Calculations on BaMoAgP3 [Pm] with r²SCAN yield a conventional cell volume of 1585 Å³ and a number of formula units Z of 12.